DFT results

YSc3Al4 in Pmma was studied in r2SCAN, where its unscreened plasma energy of free electrons equals 2.90 eV, its least unscreened plasma energy over polarisations equals 2.72 eV, its lowest plasmon equals 14.27 eV, its sunlight absorbed by an opaque piece equals 44 %, its daylight through a 10 nm film equals 22 % and its width of hyperbolic range equals 0.00 eV. Within r2SCAN, Sr2Au2Al in Fdd2 is found to have a unscreened plasma energy of free electrons of 3.33 eV, a least unscreened plasma energy over polarisations of 2.19 eV, a lowest plasmon of 8.60 eV, a plasmonic quality −ε1/ε2 at 633 nm of 0.75, a sunlight absorbed by an opaque piece of 33 % and a daylight through a 10 nm film of 35 %. Within r2SCAN, Ca2Cu2Al in Immm is found to have a unscreened plasma energy of free electrons of 4.41 eV, a least unscreened plasma energy over polarisations of 2.86 eV, a lowest plasmon of 11.70 eV, a plasmonic quality −ε1/ε2 at 633 nm of 1.1, a sunlight absorbed by an opaque piece of 28 % and a daylight through a 10 nm film of 41 %. Within r2SCAN, MnCo in Pm-3m is found to have a unscreened plasma energy of free electrons of 5.62 eV, a lowest plasmon of 7.91 eV, a sunlight absorbed by an opaque piece of 43 %, a daylight through a 10 nm film of 24 % and a mean interband ε2 from 800 to 2500 nm of 21.